keatite (SiO2) in P43212
functional: HSE06
computed band-gap energy: 7.6 eV
lab value: SiO2 (phase not stated): band gap 9.0 eV (indirect)

BaRuNiAs2 in I-4m2
functional: r2SCAN+rVV10
formation energy from the elements: -0.7 eV atom⁻¹